DFT results

Compound & Space group & Method & Result \\
\hline
Ti2FeIrCo2Al2 & P-4m2 & PBEsol+DMFT & coefficient of the T-linear term in the electronic heat capacity 24.416 mJ/(mol K²) \\
BiMg$_{3}$Pd & P2$_{1}$/m, monoclinic & r²SCAN & hull distance 90 meV atom⁻¹; cohesion energy 2.68 eV/atom; N(E$_{F}$) 0.30 per eV per atom; band-structure Sommerfeld coefficient γ$_{band}$ 3.55 mJ/(mol K²); D$_{calc}$ 5.90 g cm⁻³; energy of formation including the spin-orbit interaction -0.361 eV/atom \\
Ga$_{2}$SrYZn$_{2}$ & P$\bar{3}$m1, trigonal & r²SCAN & hull distance 0.0 meV atom⁻¹; cohesion energy 2.99 eV/atom; N(E$_{F}$) 0.38 per eV per atom; band-structure Sommerfeld coefficient γ$_{band}$ 5.40 mJ/(mol K²); D$_{calc}$ 5.53 g cm⁻³ \\
AgPd$_{6}$Zr & P4/mmm, tetragonal & r²SCAN & hull distance 17 meV atom⁻¹; cohesion energy 4.61 eV/atom; N(E$_{F}$) 0.77 per eV per atom; band-structure Sommerfeld coefficient γ$_{band}$ 14.64 mJ/(mol K²); D$_{calc}$ 11.02 g cm⁻³ \\